{"compound": "Sr3SiN3", "space_group": "R-3", "method": "HSE06 hybrid DFT", "unit cell volume (hexagonal axes) [Å³]": 759.3, "number of atoms in the cell": 42, "volume per atom [Å³]": 18.08}
{"compound": "Ca2RhPt3", "space_group": "R-3m", "method": "SCAN+rVV10", "conventional cell volume (hexagonal axes) [Å³]": 318.1, "number of formula units Z": 3, "volume per atom [Å³]": 17.67}
{"compound": "TaMnTe2", "space_group": "P21/c", "method": "r2SCAN+D3(BJ)", "unit cell volume [Å³]": 364.5, "number of atoms in the cell": 16, "volume per atom [Å³]": 22.78}
{"compound": "KPd2Ag", "space_group": "R-3m", "method": "r2SCAN meta-GGA", "volume of the unit cell (hexagonal axes, Z = 9) [Å³]": 727.9}